DFT-r2SCAN gives Y3Co2Sn4 in C2/m a formation energy of -0.6 eV per atom.
DFT-r2SCAN gives Al2MgSrGe2 in No. 164 an elastic constant (C11) of 91.2 GPa, an elastic constant (C12) of 65.1 GPa, an elastic constant (C13) of 15.4 GPa, an elastic constant (C33) of 88.0 GPa, an elastic constant (C44) of 38.9 GPa and an elastic constant (C14) of 14.5 GPa.
DFT-r2SCAN gives NbZrC2 in No. 166 a mean interband ε2 from 800 to 2500 nm of 16.
DFT-PBEsol gives CdMg4SeTe4 in Imm2 a volume of 32 Å³ per atom.
DFT-HSE06 predicts that FeNi2S4 in No. 74 has a calculated band gap of 0.0 eV.
r2SCAN+rVV10 predicts that GeTeSe in P21/m has a plasma frequency of 0.50 eV, a rms Fermi velocity of 3.33 ×10⁵ m/s, a resistivity times mean free path of 746 ×10⁻¹⁶ Ω m², a lowest plasma frequency of 0.21 eV, a highest plasma frequency of 0.70 eV and a resistivity times mean free path along best axis of 410 ×10⁻¹⁶ Ω m².
DFT-r2SCAN predicts that CoAg2Ba2O2Se2 in No. 139 has a net magnetic moment of 0.0 μB per atom.
DFT-r2SCAN gives Co4Y2Si3P in No. 99 a density of 6.15 g/cm³.
r2SCAN with HSE06 band edges gives YPb3 on SiGe(110) (remark: this method failed its lab check) an electron barrier of 0.43 eV and a hole barrier of 0.61 eV.
r2SCAN+rVV10 predicts that NbO2I in Pnma (at 600 K) has a median speed (heat carriers along the worst direction) of 1.5 km/s and a median lifetime (heat carriers along the worst direction) of 36 ps.
r2SCAN + spin-orbit coupling predicts that holes in Cs3PtH5 in P4/mbm has a highest power factor over relaxation time (300 K) of 3.5 ×10¹⁰ W/(m K² s), a highest power factor over relaxation time (600 K) of 9.2 ×10¹⁰ W/(m K² s) and a highest power factor over relaxation time (900 K) of 15 ×10¹⁰ W/(m K² s).
DFT-r2SCAN predicts that GeF3 in No. 148 has a mean Bader basin volume (Ge) of 9.9 Å³ and a mean Bader basin volume (F) of 14.8 Å³.
r2SCAN+rVV10 predicts that the 121Sb nuclear gamma resonance (NGR) spectrum of Bi2Ba6SbN in No. 14 has an isomer shift against InSb (Sb) of 0.92 mm/s, a quadrupole coupling (Sb) of -2.65 mm/s, a field gradient Vzz (Sb) of 6.04 ×10²¹ V/m² and a field gradient's asymmetry (Sb) of 0.56.
r2SCAN+U predicts that Fe2BiBa3O8 in No. 164 has a bulk modulus of 86 GPa.
r2SCAN+rVV10 predicts that La2CaSbN in No. 123 has an elastic constant (C11) of 150 GPa, an elastic constant (C12) of 39.0 GPa, an elastic constant (C13) of 43.5 GPa, an elastic constant (C33) of 124 GPa, an elastic constant (C44) of 46.8 GPa and an elastic constant (C66) of 27.5 GPa.
DFT-r2SCAN gives ordered Ga0.5Al0.5N in No. 26 a refractive indices for light polarised (along a) of 2.171, a refractive indices for light polarised (along b) of 2.168 and a refractive indices for light polarised (along c) of 2.203.